[DFT (r2SCAN)] brannerite-type V2MgO6 [C2/m, #12]: calculated E_gap = 3.00 eV